DFT results

At the r2SCAN level, Ga4Pd2Mg3 [C2/m] shows a density of electronic states at εF of 0.31 per eV per atom.
According to r2SCAN, ZrNb2W [P4/mmm] has a density of electronic states at εF of 1.36 per eV per atom.
At the r2SCAN level, LaCu2Al [R-3m] shows a density of electronic states at εF of 0.67 per eV per atom.
At the r2SCAN level, Nb5N6 [P63/mcm] shows a density of electronic states at εF of 0.41 per eV per atom.
According to r2SCAN, Rh2Zr6N [C2/m] has a density of electronic states at εF of 0.87 per eV per atom.
According to r2SCAN, CuMnS2 [I-42d] has a density of electronic states at εF of 0.45 per eV per atom.
At the r2SCAN+rVV10 level, TaInSe4 [C2/m] shows a density of electronic states at εF of 0.034 per eV per atom.
According to r2SCAN, NiVZr [Imma] has a density of electronic states at εF of 1.21 per eV per atom.
At the r2SCAN level, Cu10YBa [Pmmm] shows a density of electronic states at εF of 0.46 per eV per atom.
According to r2SCAN, Zn3AuRhNiZr3 [P-6] has a density of electronic states at εF of 0.54 per eV per atom.
According to r2SCAN, IrNb2Ta3 [Cmmm] has a density of electronic states at εF of 0.48 per eV per atom.
At the r2SCAN level, diiron silicide [Cmcm] shows a density of electronic states at εF of 0.68 per eV per atom.